First-principles data

[r2SCAN+rVV10] C16H16N2O3S (P-1): field gradient Vzz (S) = 20.5 ×10²¹ V/m², field gradient's asymmetry (S) = 0.77, quadrupole coupling size (S) = 34.4 MHz, highest NQR line (S) = 18.8 MHz
[HSE] ErPtSb (F-43m), free holes: Seebeck coefficient at 300 K (doping 1e+18 per cm³) = 439 μV/K, Seebeck coefficient at 300 K (doping 1e+19 per cm³) = 246 μV/K, Seebeck coefficient at 300 K (doping 1e+20 per cm³) = 87 μV/K, Seebeck coefficient at 300 K (doping 1e+21 per cm³) = 23 μV/K
[r²SCAN] Li2PdO3 (C2/m): nearest neighbours (Pd–O) = 2.01 Å, nearest neighbours (Li–O) = 2.06 Å
[r²SCAN] Zr6CoIn2 (P-62m): net moment = 0.18 μB/atom
[r2SCAN+rVV10] KBa2AcS4 (P2/m): hole mass (along b) = 1.1 m_e, hole mass (at 6° from [101]) = 1.5 m_e, hole mass (at 6° from [10−1]) = 3.5 m_e
[r²SCAN] Sc5Ir4Ag (P4/mmm): states at Fermi level with spin-orbit coupling = 0.23 per eV per atom
[r²SCAN] tetrapalladium sulfide (P-42_1c): colour CIELAB (L*) = 73, colour CIELAB (a*) = 5, colour CIELAB (b*) = 0.00, colour CIELAB (C*) = 5
[a dielectric-dependent hybrid+SOC] La0.5Bi0.5InO3/SrSnO3 heterostructure (substrate: NdScO3(001)): hole barrier from the first layer into the second = 1.387 eV, calculated first layer's gap = 4.018 eV, calculated second layer's gap = 4.411 eV
[r2SCAN+U] CeU2O6 (P-3m1): nearest neighbours (U–O) = 2.24 Å, nearest neighbours (Ce–O) = 2.41 Å
[r²SCAN] Sr2IrSi (Amm2): width of hyperbolic range = 0.10 eV, mean interband ε2 from 800 to 2500 nm = 18
[HSE] CuBS2 (P2_1): lattice constant a = 3.940 Å, lattice constant b = 4.794 Å, lattice constant c = 6.892 Å, density = 3.542 g/cm³, mean distance to the nearest neighbour = 1.923 Å, β of the conventional cell = 94.04 °
[r2SCAN+rVV10] SrLa2As3 (P-3m1): volume = 30.1 Å³/atom